Simulation summary

Within r²SCAN, monoclinic SrPtAs2 [P2/m] is found to have an electrons per atom (filled shells, Pt 5d) of 9.0, a band centre from the Fermi level (filled shells, Pt 5d) of -3.79 eV, an electrons per atom (filled shells, As 4s) of 1.7, a band centre from the Fermi level (filled shells, As 4s) of -11.40 eV, an electrons per atom (filled shells, As 4p) of 3.8 and a band centre from the Fermi level (filled shells, As 4p) of -3.60 eV. Within r²SCAN, cubic Ba2TlTaO6 [Fm-3m] (uniaxially strained by -1.6% along [001]) is found to have an energy relative to the unstrained cell of 2.199 meV/atom and a uniaxial stress, positive in tension of -2.993 GPa. Nb2Ru3Si2 [R3m] was studied in r²SCAN, where its energy above hull equals 45 meV/atom, its cohesive energy equals 6.47 eV/atom and its density equals 8.44 g/cm³. trigonal Zr2PtAl3 [P3m1] (lattice fixed to that of Ti2PtAl3) was studied in SevenNet-0 (machine-learned potential), where its lowest optical phonon at the zone centre (negative if imaginary) equals 46.14 cm⁻¹.